First-principles data

formula & space group & case & method & remark & result \\
\hline
stannous monofluorophosphate & No. 14 & calculated at 300 K & r²SCAN+rVV10 & - & 50% thermal conductivity accumulation frequency at 100 nm grain size 49 cm-1; 90% thermal conductivity accumulation frequency at 100 nm grain size 251 cm-1 \\
Mg3Ir5B2 & P4/mbm & - & DFT-r2SCAN & - & unscreened free-carrier plasma energy ħω_p 5.42 eV; minimum principal-axis bare plasma energy ħω_p,min 3.84 eV; lowest plasmon energy 21.53 eV; localized surface plasmon resonance quality factor −ε_1/ε_2 at 633 nm 0.22; solar absorptance at zero transmittance 39 %; fraction of daylight transmitted by a 10-nm-thick film 39 % \\
amorphous As10Si5Te45Se40 & - & - & DFT-HSE06 & a learned potential made the glass & theoretical band gap excluding tail states 1.61 eV \\
NbKRbBr₆ & No. 163 & - & r²SCAN+rVV10 & - & cell volume per atom 37 Å³/atom \\
Na2CePmS4 & P2/m & - & DFT-r2SCAN & - & cell volume per atom 24 Å³/atom \\
YMgRh2 & P4/mmm & - & DFT-r2SCAN & - & intraband plasma frequency 5.11 eV; RMS Fermi velocity 7.12 ×10⁵ m/s; product of resistivity and mean free path 14.0 ×10⁻¹⁶ Ω m²; min. plasma freq. 4.54 eV; maximum plasma energy ħω_p 5.38 eV; resistivity scaling figure of merit ρλ for the best axis 13.2 ×10⁻¹⁶ Ω m² \\
NbZr₂Mg & No. 12 & - & DFT-r2SCAN & - & CIELAB lightness 84; CIELAB a* (+ red, − green) -1; b* value 6; chroma (C*_ab) 6 \\
Zn₁₂Co₄Fe₉ & No. 139 & - & DFT-r2SCAN & - & ρ 8.02 g/cm^3; decomposition energy ΔE_d (compound minus competing phases) 100 meV per atom; cohesive energy 3.13 eV per atom; DOS at the Fermi level 0.55 per eV per atom \\
ZnBeSe2 & I-42d & holes & HSE06 + SOC & - & peak relaxation-time-normalized power factor at room temperature 7.1 ×10¹⁰ W/(m K² s); peak relaxation-time-normalized power factor at 600 K 24 ×10¹⁰ W/(m K² s); peak relaxation-time-normalized power factor at 900 K 50 ×10¹⁰ W/(m K² s) \\
Ga₃RuSr & No. 12 & - & DFT-r2SCAN & - & nearest-neighbour spacing d(Ga–Ga) 2.42 Å; minimum Ru–Ga interatomic distance 2.43 Å; minimum Sr–Ga interatomic distance 3.18 Å \\
MoCo7 & P-6m2 & - & DFT-PBEsol & - & elastic tensor component C44 115.7 GPa; ν_H 0.287; longitudinal sound velocity v_l (polycrystalline) 6.633 km s⁻¹; polycrystalline transverse sound velocity 3.627 km s⁻¹; Debye temperature Θ_D from the average sound velocity 545.7 K \\
Zr₆OS & No. 148 & - & DFT-r2SCAN & - & shear modulus 49.5 GPa; modulus of elasticity in tension 131 GPa; transverse contraction ratio 0.32; ρ 6.22 g/cm^3; hydrostatic bulk modulus 122 GPa; universal anisotropy index (5G_V/G_R + K_V/K_R − 6) 1.4 \\